## orthorhombic CaZrO3 (space group No. 62)
optB86b-vdW results
unit cell volume (Z = 4): 257.6 Å³

## K2CaTiS4 (space group P2/m)
DFT-HSE06 results
unit cell volume (Z = 1): 188.7 Å³

## BaZnBO3F (space group P-6)
SevenNet-l3i5 (machine-learned potential) results
unit-cell volume: 99.54 Å³
number of formula units Z: 1

## Nb2Mo3Te10 (space group C2/m)
r²SCAN+D4 results
unit cell volume: 788.4 Å³
number of formula units Z: 2

## Al2CrS4 (space group Fd-3m)
DFT-r2SCAN results
volume of the unit cell (56 atoms): 1026 Å³

## In6SbPTe4 (space group No. 12)
DFT-PBEsol results
volume of the conventional unit cell: 652.1 Å³
number of formula units Z: 2

## Ba2MgCdAu4Zn4 (space group No. 12)
HISS results
unit-cell volume (24 atoms): 553.1 Å³
volume per atom: 23.05 Å³

## Hg4ZnSSe4 (space group R3m)
MACE-MPA-0 (machine-learned potential) results
unit-cell volume (hexagonal axes): 861.4 Å³
number of formula units Z: 3

## Ba2InSbSe5 (space group No. 36)
vdW-DF3-opt2 results
volume of the unit cell (Z = 4): 1072 Å³
volume per atom: 29.77 Å³

## Hf8Ru3Pd (space group No. 123)
DFT-PBEsol results
volume of the conventional unit cell (12 atoms): 218.1 Å³
volume per atom: 18.18 Å³

## RbZn2Br5 (space group No. 5)
DFT-PBEsol results
conventional cell volume: 510.7 Å³
number of atoms in the cell: 16

## MoC (space group P63/mmc)
PET-OMat-S (machine-learned potential) results
unit cell volume: 41.98 Å³
number of atoms in the cell: 4

## In2Ga5P3As4 (space group No. 160)
GFN1-xTB (tight binding) results
unit cell volume (hexagonal axes): 1001 Å³
number of formula units Z: 3

## columbite-type SnO2
rigid-ion Morse (force field) results
unit cell volume: 142.2 Å³
number of formula units Z: 4

## Hf2CoPdGe2 (space group P3m1)
DFT-HSE06 results
unit cell volume (Z = 1): 97.84 Å³
volume per atom: 16.31 Å³

## IrPdSi2 (space group Pmn21)
DFT-PBEsol results
cell volume (Z = 2): 114.5 Å³

## Ru3Al2Si (space group Cmmm)
MACE-MPA-0 (machine-learned potential) results
volume of the unit cell (Z = 2): 158.9 Å³

## ZnSnO3 (space group No. 155)
DFT-HSE06 results
cell volume V (hexagonal axes): 341.2 Å³
number of atoms in the cell: 30
volume per atom: 11.37 Å³

## Al3P2As (space group No. 119)
WC results
unit cell volume (Z = 2): 255.3 Å³

## Au5Zn2Ga2 (space group No. 12)
DFT-r2SCAN results
unit cell volume: 326.3 Å³
number of atoms in the cell: 18

## HgReCl6 (space group No. 163)
r²SCAN+rVV10 results
conventional cell volume: 414.4 Å³
number of formula units Z: 2

## Al2O3 (space group No. 60)
DFT-HSE06 results
unit cell volume: 165.4 Å³
number of formula units Z: 4

## Ag2PbMgSe4 (space group I-4)
HSEsol results
unit cell volume: 436.8 Å³
number of atoms in the cell: 16

## Zn3SnSe5 (space group P3m1)
r²SCAN+rVV10 results
unit cell volume: 1714 Å³
number of atoms in the cell: 72
volume per atom: 23.81 Å³

## SiRuGe (space group No. 129)
DFT-r2SCAN results
unit cell volume: 90.82 Å³
number of atoms in the cell: 6
volume per atom: 15.14 Å³

## KCa(OH)3 (space group No. 1)
DFT-r2SCAN results
volume of the unit cell (Z = 1): 99.36 Å³

## Ba2SnSbN (space group No. 160)
rev-vdW-DF2 results
cell volume V (hexagonal axes, Z = 3): 462.1 Å³
volume per atom: 30.81 Å³

## W10O29 (space group No. 10)
PBE+D3 results
remark: D3 may have made this false
unit-cell volume: 1108 Å³
number of atoms in the cell: 78

## Sc2Si (space group No. 62)
r²SCAN+rVV10 results
unit cell volume (12 atoms): 243.6 Å³

## NaMnSe2 (space group No. 119)
SCAN+rVV10 results
volume of the conventional unit cell: 184.5 Å³
number of atoms in the cell: 8

## NbSi5C6 (space group No. 156)
DFT-PBEsol results
volume of the conventional unit cell: 131.2 Å³
number of formula units Z: 1
volume per atom: 10.94 Å³

## CaZn2As2 (space group P-3m1)
PET-OMAD-S (machine-learned potential) results
unit-cell volume: 101.8 Å³
number of formula units Z: 1